Hf3ZrO8 in I-42m, substitutional Nb impurity at the Hf site, on the 2a site, fractional coordinates 0, 0, 0
functional: DD-RSH-CAM
zero-phonon transition energy for hole capture by the q = 0 defect: 4.39 eV
structural relaxation energy after a defect of charge 0 captures a hole: 1.20 eV
average vibrational quantum for hole capture by a center of charge 0: 72 meV
S (Huang–Rhys, lower bound) for h⁺ capture at q = 0: 16.7
classical hole capture barrier (q = 0): 2.11 eV
luminescence band maximum for radiative capture of a hole by the defect with charge 0: 3.19 eV

IGZO (ZnInGaO4) in R3m, substitutional La impurity at the Ga site
functional: r²SCAN with HSE06 band edges
ZPL position for electron capture by a center of charge +1: 2.58 eV
Franck–Condon relaxation energy on electron trapping by the +1 charge state: 0.66 eV
average phonon energy ⟨ħω⟩ for electron trapping at a defect of charge +1: 53 meV
luminescence band maximum for radiative capture of an electron by the defect with charge +1: 1.92 eV
emission FWHM at 300 K for electron capture in charge state +1: 0.50 eV

ScOCl in Pmmn, interstitial Sc
functional: r²SCAN+rVV10 with HSE06 band edges
remark: further charges may be stable
zero-phonon transition energy for hole capture by the q = +2 defect: 3.10 eV

zirconium titanate (ZrTiO4) in P2/c, O self-interstitial
functional: r²SCAN with HSE06 band edges
remark: further charges may be stable
zero-phonon transition energy for hole capture by the q = -1 defect: 2.68 eV
structural relaxation energy after a defect of charge -1 captures a hole: 2.13 eV

KAgO in I4/mmm, Nd on Ag's site
functional: r²SCAN with HSE06 band edges
remark: further charges may be stable
zero-phonon transition energy for hole capture by the q = +1 defect: 1.58 eV
structural relaxation energy after a defect of charge +1 captures a hole: 0.82 eV
average vibrational quantum for hole capture by a center of charge +1: 16 meV
S (Huang–Rhys, lower bound) for h⁺ capture at q = +1: 50.4
classical hole capture barrier (q = +1): 0.18 eV
luminescence band maximum for radiative capture of a hole by the defect with charge +1: 0.76 eV

YMoB4 in Pbam, B vacancy, 4h site at (0.21, 0.81, 0.5)
functional: r²SCAN with HSE06 band edges
zero-phonon transition energy for hole capture by the q = 0 defect: 0.29 eV
structural relaxation energy after a defect of charge 0 captures a hole: 0.11 eV
average vibrational quantum for hole capture by a center of charge 0: 48 meV
S (Huang–Rhys, lower bound) for h⁺ capture at q = 0: 2.3
classical hole capture barrier (q = 0): 0.07 eV

BaZnPF in P4/nmm, substitutional Ni impurity at the Zn site
functional: r²SCAN with HSE06 band edges
ZPL position for electron capture by a center of charge +1: 0.87 eV
Franck–Condon relaxation energy on electron trapping by the +1 charge state: 0.28 eV
average phonon energy ⟨ħω⟩ for electron trapping at a defect of charge +1: 27 meV
HR factor S, lower limit (e⁻ capture, charge state +1): 10.4
classical ΔEb for nonradiative electron capture at charge +1: 0.31 eV
luminescence band maximum for radiative capture of an electron by the defect with charge +1: 0.59 eV

beta-trisilicon tetranitride in P6_3/m, substitutional Se impurity at the N site, 2c position, (x, y, z) = (1/3, 2/3, 0.25)
functional: r²SCAN with HSE06 band edges
remark: further charges may be stable
zero-phonon transition energy for hole capture by the q = -1 defect: 3.69 eV
structural relaxation energy after a defect of charge -1 captures a hole: 1.12 eV
average vibrational quantum for hole capture by a center of charge -1: 72 meV
S (Huang–Rhys, lower bound) for h⁺ capture at q = -1: 15.5
classical hole capture barrier (q = -1): 1.47 eV
luminescence band maximum for radiative capture of a hole by the defect with charge -1: 2.57 eV

wurtzite AlN in P63mc, La on Al's site
functional: DD-RSH-CAM
remark: further charges may be stable
ZPL position for electron capture by a center of charge +1: 5.21 eV
Franck–Condon relaxation energy on electron trapping by the +1 charge state: 0.85 eV
average phonon energy ⟨ħω⟩ for electron trapping at a defect of charge +1: 73 meV
HR factor S, lower limit (e⁻ capture, charge state +1): 11.5
classical ΔEb for nonradiative electron capture at charge +1: 5.64 eV
luminescence band maximum for radiative capture of an electron by the defect with charge +1: 4.37 eV

hafnium oxysulfide (HfOS) in P2_13, substitutional Nb impurity at the Hf site
functional: r²SCAN with HSE06 band edges
zero-phonon transition energy for hole capture by the q = 0 defect: 2.13 eV
structural relaxation energy after a defect of charge 0 captures a hole: 0.48 eV
average vibrational quantum for hole capture by a center of charge 0: 59 meV
S (Huang–Rhys, lower bound) for h⁺ capture at q = 0: 8.2
classical hole capture barrier (q = 0): 1.42 eV
luminescence band maximum for radiative capture of a hole by the defect with charge 0: 1.65 eV

fluorite cerium(IV) oxide, Zn interstitial defect
functional: r²SCAN with HSE06 band edges
remark: further charges may be stable
zero-phonon transition energy for hole capture by the q = +1 defect: 3.08 eV
structural relaxation energy after a defect of charge +1 captures a hole: 0.37 eV
average vibrational quantum for hole capture by a center of charge +1: 65 meV
S (Huang–Rhys, lower bound) for h⁺ capture at q = +1: 5.6
classical hole capture barrier (q = +1): 5.02 eV
luminescence band maximum for radiative capture of a hole by the defect with charge +1: 2.71 eV

K2Ca6Si4O15 in P2/c, Si vacancy, on the 4g position, fractional coordinates 0.22, 0.21, 0.24
functional: r²SCAN with HSE06 band edges
ZPL position for electron capture by a center of charge -3: 2.93 eV
Franck–Condon relaxation energy on electron trapping by the -3 charge state: 1.27 eV
average phonon energy ⟨ħω⟩ for electron trapping at a defect of charge -3: 56 meV
HR factor S, lower limit (e⁻ capture, charge state -3): 22.7
classical ΔEb for nonradiative electron capture at charge -3: 0.55 eV
luminescence band maximum for radiative capture of an electron by the defect with charge -3: 1.66 eV

DyNbO4 in I41/a, interstitial Dy
functional: r²SCAN with HSE06 band edges
zero-phonon transition energy for hole capture by the q = +2 defect: 3.36 eV
structural relaxation energy after a defect of charge +2 captures a hole: 0.91 eV
average vibrational quantum for hole capture by a center of charge +2: 65 meV
S (Huang–Rhys, lower bound) for h⁺ capture at q = +2: 14.0
classical hole capture barrier (q = +2): 1.65 eV
luminescence band maximum for radiative capture of a hole by the defect with charge +2: 2.45 eV

α-strontium monoaluminate, substitutional Ti impurity at the Al site, on the 2a site, fractional coordinates 0.27, 0.65, 0.2
functional: r²SCAN with HSE06 band edges
zero-phonon transition energy for hole capture by the q = 0 defect: 4.97 eV

MgCd4Se5 in I-4, V on Mg's site
functional: r²SCAN+rVV10 with HSE06 band edges
zero-phonon transition energy for hole capture by the q = 0 defect: 1.63 eV
structural relaxation energy after a defect of charge 0 captures a hole: 0.33 eV
average vibrational quantum for hole capture by a center of charge 0: 21 meV
S (Huang–Rhys, lower bound) for h⁺ capture at q = 0: 15.4
classical hole capture barrier (q = 0): 1.32 eV
luminescence band maximum for radiative capture of a hole by the defect with charge 0: 1.31 eV

Ti3GeO8 in C222, Ge self-interstitial
functional: r²SCAN with HSE06 band edges
remark: further charges may be stable
zero-phonon transition energy for hole capture by the q = +3 defect: 3.44 eV
structural relaxation energy after a defect of charge +3 captures a hole: 0.92 eV
average vibrational quantum for hole capture by a center of charge +3: 79 meV
S (Huang–Rhys, lower bound) for h⁺ capture at q = +3: 11.6
classical hole capture barrier (q = +3): 1.74 eV
luminescence band maximum for radiative capture of a hole by the defect with charge +3: 2.52 eV

monoclinic monocalcium gallate, Ga self-interstitial
functional: r²SCAN with HSE06 band edges
remark: further charges may be stable
zero-phonon transition energy for hole capture by the q = +1 defect: 2.75 eV
structural relaxation energy after a defect of charge +1 captures a hole: 1.36 eV
average vibrational quantum for hole capture by a center of charge +1: 50 meV
S (Huang–Rhys, lower bound) for h⁺ capture at q = +1: 27.5
classical hole capture barrier (q = +1): 0.35 eV
luminescence band maximum for radiative capture of a hole by the defect with charge +1: 1.39 eV

akimotoite (magnesium metasilicate), substitutional Ni impurity at the Mg site
functional: r²SCAN with HSE06 band edges
zero-phonon transition energy for hole capture by the q = -1 defect: 6.04 eV
structural relaxation energy after a defect of charge -1 captures a hole: 1.21 eV
average vibrational quantum for hole capture by a center of charge -1: 80 meV
S (Huang–Rhys, lower bound) for h⁺ capture at q = -1: 15.2
classical hole capture barrier (q = -1): 4.79 eV
luminescence band maximum for radiative capture of a hole by the defect with charge -1: 4.82 eV

α-quartz germanium oxide in P3_121, substitutional Ga impurity at the Ge site
functional: HSE
ZPL position for electron capture by a center of charge 0: 3.99 eV
Franck–Condon relaxation energy on electron trapping by the 0 charge state: 1.39 eV
average phonon energy ⟨ħω⟩ for electron trapping at a defect of charge 0: 59 meV
HR factor S, lower limit (e⁻ capture, charge state 0): 23.6
classical ΔEb for nonradiative electron capture at charge 0: 1.21 eV
luminescence band maximum for radiative capture of an electron by the defect with charge 0: 2.59 eV

RuPSe in P21/c, F on Se's site
functional: r²SCAN with HSE06 band edges
ZPL position for electron capture by a center of charge +1: 0.50 eV
Franck–Condon relaxation energy on electron trapping by the +1 charge state: 0.22 eV
average phonon energy ⟨ħω⟩ for electron trapping at a defect of charge +1: 32 meV
HR factor S, lower limit (e⁻ capture, charge state +1): 6.9
classical ΔEb for nonradiative electron capture at charge +1: 0.09 eV
luminescence band maximum for radiative capture of an electron by the defect with charge +1: 0.28 eV

Sr2TeF2 in I4/mmm, F vacancy
functional: r²SCAN with HSE06 band edges
ZPL position for electron capture by a center of charge +1: 1.62 eV
average phonon energy ⟨ħω⟩ for electron trapping at a defect of charge +1: 22 meV

Ca5Ge3O11 in P-1, Ca vacancy, 2i site at (0.0, 0.03, 0.24)
functional: r²SCAN with HSE06 band edges
ZPL position for electron capture by a center of charge -1: 3.18 eV
Franck–Condon relaxation energy on electron trapping by the -1 charge state: 1.41 eV
average phonon energy ⟨ħω⟩ for electron trapping at a defect of charge -1: 53 meV
HR factor S, lower limit (e⁻ capture, charge state -1): 26.6
classical ΔEb for nonradiative electron capture at charge -1: 0.56 eV
luminescence band maximum for radiative capture of an electron by the defect with charge -1: 1.77 eV

Mg2ZnS3 in Cc, Mg vacancy, site 4a at 0 0.08 0
functional: r²SCAN with HSE06 band edges
remark: further charges may be stable
ZPL position for electron capture by a center of charge -1: 1.96 eV
Franck–Condon relaxation energy on electron trapping by the -1 charge state: 0.53 eV
average phonon energy ⟨ħω⟩ for electron trapping at a defect of charge -1: 33 meV
HR factor S, lower limit (e⁻ capture, charge state -1): 16.0
classical ΔEb for nonradiative electron capture at charge -1: 0.97 eV
luminescence band maximum for radiative capture of an electron by the defect with charge -1: 1.43 eV

platinic oxide (PtO2) in P6_3mc, substitutional F impurity at the O site, on the 2a site, fractional coordinates 0, 0, 0.11
functional: r²SCAN+rVV10 with HSE06 band edges
ZPL position for electron capture by a center of charge +1: 1.55 eV
Franck–Condon relaxation energy on electron trapping by the +1 charge state: 0.36 eV
average phonon energy ⟨ħω⟩ for electron trapping at a defect of charge +1: 41 meV
HR factor S, lower limit (e⁻ capture, charge state +1): 8.9
classical ΔEb for nonradiative electron capture at charge +1: 0.97 eV
luminescence band maximum for radiative capture of an electron by the defect with charge +1: 1.19 eV

zinc-blende GaAs in F-43m, interstitial C
functional: r²SCAN with HSE06 band edges
ZPL position for electron capture by a center of charge +1: 0.99 eV
average phonon energy ⟨ħω⟩ for electron trapping at a defect of charge +1: 9 meV
classical ΔEb for nonradiative electron capture at charge +1: 0.01 eV

3C-SiC in F-43m, interstitial Ni
functional: r²SCAN with HSE06 band edges
remark: further charges may be stable
ZPL position for electron capture by a center of charge +1: 1.54 eV
Franck–Condon relaxation energy on electron trapping by the +1 charge state: 0.21 eV
average phonon energy ⟨ħω⟩ for electron trapping at a defect of charge +1: 94 meV
HR factor S, lower limit (e⁻ capture, charge state +1): 2.2
classical ΔEb for nonradiative electron capture at charge +1: 2.13 eV

silver tetrafluoroaurate (AgAuF4) in I4/mcm, Ag vacancy
functional: r²SCAN with HSE06 band edges
remark: further charges may be stable
ZPL position for electron capture by a center of charge 0: 1.98 eV
Franck–Condon relaxation energy on electron trapping by the 0 charge state: 0.33 eV
average phonon energy ⟨ħω⟩ for electron trapping at a defect of charge 0: 38 meV
HR factor S, lower limit (e⁻ capture, charge state 0): 8.6
classical ΔEb for nonradiative electron capture at charge 0: 2.11 eV
luminescence band maximum for radiative capture of an electron by the defect with charge 0: 1.66 eV

BeSeO3·H2O in P2_12_12_1, substitutional Ga impurity at the Be site
functional: r²SCAN with HSE06 band edges
remark: further charges may be stable
zero-phonon transition energy for hole capture by the q = -1 defect: 3.61 eV
structural relaxation energy after a defect of charge -1 captures a hole: 1.69 eV
average vibrational quantum for hole capture by a center of charge -1: 65 meV
classical hole capture barrier (q = -1): 0.54 eV
luminescence band maximum for radiative capture of a hole by the defect with charge -1: 1.92 eV
emission bandwidth at 300 K for hole capture by a center of charge -1: 0.85 eV

YCuOSe in P4/nmm, Se vacancy
functional: r²SCAN with HSE06 band edges
zero-phonon transition energy for hole capture by the q = -1 defect: 2.00 eV
structural relaxation energy after a defect of charge -1 captures a hole: 0.49 eV
average vibrational quantum for hole capture by a center of charge -1: 17 meV
S (Huang–Rhys, lower bound) for h⁺ capture at q = -1: 27.9
luminescence band maximum for radiative capture of a hole by the defect with charge -1: 1.52 eV

magnesium monoxide (MgO) in Fm-3m, Zn interstitial defect
functional: r²SCAN with HSE06 band edges
remark: further charges may be stable
zero-phonon transition energy for hole capture by the q = +1 defect: 5.37 eV
structural relaxation energy after a defect of charge +1 captures a hole: 1.15 eV
average vibrational quantum for hole capture by a center of charge +1: 80 meV
S (Huang–Rhys, lower bound) for h⁺ capture at q = +1: 14.4
classical hole capture barrier (q = +1): 3.88 eV
luminescence band maximum for radiative capture of a hole by the defect with charge +1: 4.22 eV

Ra2In2O5 in Ima2, substitutional Mg impurity at the In site, Wyckoff 4b, (x, y, z) = (0.25, 0.56, 0.02)
functional: r²SCAN with HSE06 band edges
remark: further charges may be stable
ZPL position for electron capture by a center of charge 0: 1.15 eV
Franck–Condon relaxation energy on electron trapping by the 0 charge state: 0.92 eV
average phonon energy ⟨ħω⟩ for electron trapping at a defect of charge 0: 35 meV
HR factor S, lower limit (e⁻ capture, charge state 0): 26.4
classical ΔEb for nonradiative electron capture at charge 0: 0.01 eV

platinum dinitride (PtN2) in Pa-3, substitutional O impurity at the N site
functional: r²SCAN with HSE06 band edges
zero-phonon transition energy for hole capture by the q = 0 defect: 1.50 eV
structural relaxation energy after a defect of charge 0 captures a hole: 0.90 eV
average vibrational quantum for hole capture by a center of charge 0: 41 meV
S (Huang–Rhys, lower bound) for h⁺ capture at q = 0: 21.8
classical hole capture barrier (q = 0): 0.10 eV
luminescence band maximum for radiative capture of a hole by the defect with charge 0: 0.59 eV